Np2F9 in P422
functional: r2SCAN
maximum local magnetic moment: 2.62 Bohr magnetons
net magnetization: 0.44 T
magnetic energy difference ΔE = E_other − EFM (lowest-energy other order): 3.4 meV per magnetic atom

Ti2CH in R-3m
functional: PBEsol, at 300 K with vibrations
mean atomic volume at T = 300 K from the PBEsol functional with lattice vibrations: 10.07 Å^3/atom

CuHgI3 in C2221
functional: r2SCAN+rVV10
G: 8 GPa
Young's modulus: 22 GPa

B2NAs in P-4m2
functional: PBEsol
elastic stiffness constant C44: 198.1 GPa
Poisson's ratio (Hill): 0.170
Vickers hardness (empirical model): 26.31 GPa
longitudinal wave speed cL in a polycrystal: 9.510 km s⁻¹
transverse acoustic velocity vT in polycrystalline form: 5.996 km s⁻¹
θD from elastic constants: 928.6 K